DFT results

LaPdPtZn2 [Imm2]
functional: DFT (r2SCAN)
CIELAB lightness L*: 77
redness (a*): 3
CIELAB b* (+ yellow, − blue): 5
chroma in the CIE L*a*b* colour space: 6

Mg1 Pr1 [Pm-3m]
functional: DFT (r2SCAN)
CIELAB lightness L*: 82
redness (a*): -1
CIELAB b* (+ yellow, − blue): 6
chroma in the CIE L*a*b* colour space: 6

Pb1 Se3 [Pnma]
functional: r2SCAN+rVV10
CIELAB lightness L*: 68
redness (a*): 1
CIELAB b* (+ yellow, − blue): -2
chroma in the CIE L*a*b* colour space: 2

La3 Mg2 Zn7 [R-3m]
functional: DFT (r2SCAN)
CIELAB lightness L*: 82
redness (a*): -2
CIELAB b* (+ yellow, − blue): 2
chroma in the CIE L*a*b* colour space: 3

ScNi4P2 [P42/mnm]
functional: DFT (r2SCAN)
CIELAB lightness L*: 73
redness (a*): 6
CIELAB b* (+ yellow, − blue): 4
chroma in the CIE L*a*b* colour space: 7

Ti2SnC MAX phase
functional: DFT (r2SCAN)
CIELAB lightness L*: 75
redness (a*): -2
CIELAB b* (+ yellow, − blue): 0.00
chroma in the CIE L*a*b* colour space: 2

Ba4 F1 N2 [R-3m]
functional: r2SCAN+rVV10
CIELAB lightness L*: 57
redness (a*): -1
CIELAB b* (+ yellow, − blue): -2
chroma in the CIE L*a*b* colour space: 2

Y2CuAuAl6 [P4mm]
functional: DFT (r2SCAN)
CIELAB lightness L*: 81
redness (a*): 0.00
CIELAB b* (+ yellow, − blue): 2
chroma in the CIE L*a*b* colour space: 2